r2SCAN with HSE06 band edges predicts that Al on Ti's site in orthorhombic Y2TiO5 (space group Pnma) has a zero phonon line (electron capture at charge 0) of 3.92 eV, a relaxation energy (electron capture at charge 0) of 1.28 eV, a mean phonon energy (electron capture at charge 0) of 59 meV, a lower bound on the Huang Rhys factor (electron capture at charge 0) of 21.8, a classical barrier to nonradiative capture (electron capture at charge 0) of 1.36 eV and an emission peak if radiative (electron capture at charge 0) of 2.64 eV.